Within r²SCAN, HfAs2O7 (hafnium pyroarsenate) [C2/c] is found to have a unit-cell volume of 762.0 Å³ and a number of formula units Z of 4. Within PET-MAD-S 1.6 (machine-learned potential), As2Ga3In3N2P2 [P1] is found to have a unit cell volume of 239.3 Å³ and a number of formula units Z of 1. HfRu2Si [Fm-3m] was studied in r²SCAN, where its cell volume V equals 232.2 Å³, its number of formula units Z equals 4 and its volume per atom equals 14.51 Å³. Within r²SCAN, BeSO4 (anhydrous beryllium sulfate) [I-4] is found to have a volume of the conventional unit cell (Z = 2) of 139.7 Å³. AsIn2PS6 [Pmmm] was studied in r²SCAN, where its unit cell volume (Z = 2) equals 509.2 Å³. cubic caesium lead chloride was studied in MACE-MPA-0 (machine-learned potential), where its cell volume V (5 atoms) equals 190.3 Å³. (NH4)2Ni(H2P2O7)2·2H2O [P-1] was studied in r2SCAN+U+rVV10, where its cell volume V equals 351.0 Å³, its number of atoms in the cell equals 39 and its volume per atom equals 9.000 Å³. Cd2HfO4 [Cmmm] was studied in r²SCAN, where its cell volume (Z = 2) equals 192.7 Å³. Li4P2Se6 [P-31m] was studied in r2SCAN+rVV10, where its volume of the unit cell (Z = 1) equals 241.2 Å³. CuGeO3 (copper metagermanate) [Pmmn] was studied in r2SCAN+U+rVV10, where its cell volume V equals 378.3 Å³ and its number of atoms in the cell equals 30. Within PET-OMAD-S+D3(BJ) (machine-learned potential), BiBrCsI5Sn [Cc] is found to have a unit cell volume (Z = 4) of 1376 Å³. Within r2SCAN+U+rVV10, Cl8Na3Tl3V [R-3m] is found to have a conventional cell volume (hexagonal axes) of 1218 Å³, a number of formula units Z of 3 and a volume per atom of 27.07 Å³.